Calculated properties

1. Mg3SrO4 [Cmmm]: optPBE-vdW cell volume 186.9 Å³, number of atoms in the cell 16, volume per atom 11.68 Å³
2. monoclinic MnCaCl6 [C2, #5]: r2SCAN+rVV10 cell volume V 410.8 Å³, number of atoms in the cell 16
3. monoclinic ordered GaP0.5Sb0.5 [C2/m, #12]: DFT-PBEsol unit cell volume 157.5 Å³, number of atoms in the cell 8, volume per atom 19.69 Å³
4. tetragonal ordered HgS0.5Se0.5 [I-42d, #122]: DFT-PBEsol (remark: doubtful: two programs disagree under PBEsol) cell volume (16 atoms) 432.5 Å³